Calculated properties

At the HSE level, Li₃Cr₃SiO₈ (R-3m) shows a computed minimum direct energy gap of 5.04 eV.
At the r²SCAN + spin-orbit coupling level, sodium orthostannate (P-1) shows a valence-band spin-splitting energy of 0.00 meV, a spin-splitting parameter α of the valence band of 0.00 eV Å, a conduction-band spin splitting of 0.00 meV and a spin-splitting parameter α of the conduction band of 0.00 eV Å.
At the r²SCAN level, ordered Hf₀.₅Ti₀.₅N (I4₁/amd) shows a Hf 5d partial density of states at the Fermi level per eV per Hf atom of 0.34, a Ti 3d partial density of states at the Fermi level per eV per Ti atom of 0.94 and a N 2p partial density of states at the Fermi level per eV per N atom of 0.10.
At the HSE level, the (20-1) surface of C14H10HgN6S2 (C2/c) (ending in CNS (out of CHNS) over H (out of CH2), H (out of CH), half a plane of C, half a plane of C, Hg, HN, half a plane of C, half a plane of C, CHNS, C (out of CH), CH (out of CH2) and 2 N, from the bulk band edges) shows a surface ionisation energy of 7.2 eV.
According to r²SCAN+rVV10, phosphorus pentafluoride (P6₃/mmc) has a stiffness coefficient c11 of 30.8 GPa, a stiffness coefficient c12 of 10.4 GPa, a stiffness coefficient c13 of 4.1 GPa, a stiffness coefficient c33 of 36.1 GPa and a stiffness coefficient c44 of 3.7 GPa.
At the r²SCAN level, Co₂In₂SnBi (Cm) shows a unit-cell edge length a of 7.586 Å, a cell parameter along the b axis of 4.375 Å, a cell parameter along the c axis of 7.731 Å, a density of 9.254 g/cm^3, a mean distance to the closest neighbouring atom of 2.656 Å and a mean separation ⟨d⟩ between bismuth and its 4 closest neighbors of 2.714 Å.
At the r²SCAN+rVV10 level, Pu₂I₃F (C2/m) shows a formation energy per atom of -1.9 eV per atom.
According to r²SCAN, Mn₂RhPt (P4/mmm) has a magnitude of the Mn spin magnetic moment with spin-orbit coupling of 3.89 μ_B.
According to r²SCAN with HSE06 band edges, v_O in zinc rhodium oxide (Fd-3m) has a no. of unpaired electrons for defect charge 0 of 0.00, a no. of unpaired electrons for defect charge -1 of 1 and a no. of unpaired electrons for defect charge -2 of 2.
At the r²SCAN+rVV10 with HSE06 band edges level, AlAs(110) (F-43m) grown on CuInSe₂(110) (I-42d), fit 2 (remark: this method missed its lab check) shows a band offset VBM(AlAs) − VBM(CuInSe₂) of -0.36 eV and a band offset CBM(AlAs) − CBM(CuInSe₂) of 0.88 eV.
According to r²SCAN, Zr₆RhN (P-1) has a real permittivity ε′ at 633 nm of 0.75 and an ε″(633 nm) of 24.
At the r²SCAN+rVV10 level, an Al₂O₃(100) (C2/m)/TiAl(001) (P4/mmm) junction (remark: carriers leaked into the film; this method missed its lab check) shows a film electronic permittivity (out-of-plane) of 3.02.
According to r²SCAN, Ta₂V₄Ga₃N₃ (C2/c) has a magnitude of the V spin magnetic moment with spin-orbit coupling of 0.84 μ_B.
According to r²SCAN+U, BiMnSnO₆ (Pc) has a computed bandgap of 0.0 eV.
At the r²SCAN with HSE06 band edges level, Zn on Ga's site in ZnGa2Se4 (P-42m) (in the growth that favours it most) (remark: further charges may be stable) shows a formation energy ΔEf with the Fermi level at the center of the bandgap of 0.31 eV.
According to r²SCAN+rVV10 shifted to the HSE06 gap, Y₂GeBr₂ (R-3m) has a computed E_onset − Eg of 0.48 eV, a photon energy at which the direct absorption coefficient reaches 10 μm⁻¹ of 1.04 eV, a 589 nm absorption coefficient due to k-conserving transitions of 32 per μm and an ideal PCE at 0.5 μm absorber thickness (direct transitions only) of 12.2 %.
According to r²SCAN, BaAlSiH (P3m1) (temperature: 300 K) has a 50% thermal conductivity accumulation frequency of 51 1/cm and a 90% thermal conductivity accumulation frequency of 201 1/cm.
At the r²SCAN level, Ca₂Cu₂Sn₃ (C2/m) shows a number of electrons in occupied 3d states per Cu atom of 9.8, an occupied Cu 3d band center relative to the Fermi level of -3.25 eV, a number of electrons in occupied 5s states per Sn atom of 1.6, an occupied Sn 5s band center relative to the Fermi level of -7.23 eV, a number of electrons in occupied 5p states per Sn atom of 3.3 and an occupied Sn 5p band center relative to the Fermi level of -2.82 eV.
According to r²SCAN+U, VWO₄ (I4₁md) has a band gap pressure coefficient of -18.6 meV/GPa, a computed bandgap volume deformation potential αV of 4.31 eV, a computed V(∂Eg^dir/∂V) of 4.31 eV, a d ln M/d ln V of 0.14 and a K of 232 GPa.
According to r²SCAN, Cr₂GaN MAX phase has a total magnetic moment per atom of 0.0 μB per atom.
At the r²SCAN+rVV10 level, ordered SnTe₀.₅Se₁.₅ (Pm) shows a K/G of 1.71, a longitudinal wave velocity of 3.02 km/s, a transverse speed of sound of 1.73 km/s, a Debye sound velocity vD of 1.92 km/s, a Debye temperature (ΘD) of 189 K and a κph,min of 0.39 W/m·K.
According to r²SCAN + spin-orbit coupling, holes in the valence band of Sr₂ZrGeO₆ (Fm-3m) has a maximum S²σ/τ at 300 K of 33 ×10¹⁰ W/(m K² s), a maximum S²σ/τ at 600 K of 66 ×10¹⁰ W/(m K² s) and a maximum S²σ/τ at 900 K of 86 ×10¹⁰ W/(m K² s).
At the r²SCAN+rVV10 level, the (001) surface of Y3C (Immm) shows a workfunction of 3.2 eV.
At the r²SCAN with HSE06 band edges level, v_N in Sr₂BN₂F (Pnma) (4c position, (x, y, z) = (0.32, 0.25, 0.73), growth chemical potentials minimizing the defect's E_form) (remark: further charges may be stable) shows a formation energy ΔEf with the Fermi level at the center of the bandgap of 0.00 eV.
At the r²SCAN+rVV10 level, TlSnAsSe₃ (P2₁/m) shows a number of electrons in occupied 4s states per As atom of 1.9, a barycentre of the filled part of the As 4s band referenced to the valence band edge Ev of -10.39 eV, a number of electrons in occupied 4p states per As atom of 2.7, a number of electrons in occupied 4p states per Se atom of 4.4 and a barycentre of the filled part of the Se 4p band referenced to the valence band edge Ev of -3.02 eV.
At the r²SCAN+U level, Mn₂CrTaO₆ (R3) (temperature: 300 K) shows a 50% thermal conductivity accumulation frequency of 51 1/cm and a 90% thermal conductivity accumulation frequency of 163 1/cm.
At the r²SCAN level, Y₃ScPt₄ (P4/mmm) (remark: doubtful) shows an electronic DOS in a window of about ±0.2 eV centered on the Fermi energy of 0.462 states/eV per atom.
According to r²SCAN, Gd₃Mg₃HgGa₂ (P-62m) has a density of states at the Fermi energy of 0.37 per eV per atom.
At the CHGNet 0.3.0+D3(BJ) (machine-learned potential) level, a sheet of SiP (R3m) (2 layers) shows a cleavage energy Ecl of 0.3 J/m².
At the r²SCAN level, Mg₄Ag₂In₅ (P2/m) shows a Bader partial charge averaged over Mg sites of 1.52 e, a Bader partial charge averaged over Ag sites of -1.33 e and a Bader partial charge averaged over In sites of -0.69 e.
At the r²SCAN level, a dilute Ga solute in alpha-Ta5Si3 (I4/mcm) (remark: it replaces Si; with a chemical potential of -1.54 eV for the replaced atom) shows an enthalpy of solution from the pure element of -1.08 eV.
According to r²SCAN+rVV10, BaMnSe₂ (P2₁/c) has a computed bandgap of 2.5 eV.